compound & system & functional & remark & dopant-induced potential step at the SiO$_{2}$/Si interface (positive when SiO$_{2}$ bands rise relative to Si) [eV] \\
\hline
P in place of Si at the interface of SiO2 on Si(001), rough model & 1.69×10¹⁴ per cm² & r2SCAN meta-GGA & another sort of site lies lower; a nearly equal site gives another shift; includes band bending; an idealized interface; this method failed its lab check & -0.66 \\